Computed values

crystal  space group  functional  result
TaAu<sub>3</sub>  Pmmn, orthorhombic  r2SCAN  unit cell volume (Z = 2) 138.2 Å³
Hg4SnSe4Te  R3m  PET-OMat-S (machine-learned potential)  unit cell volume (hexagonal axes) 782.0 Å³; number of formula units Z 3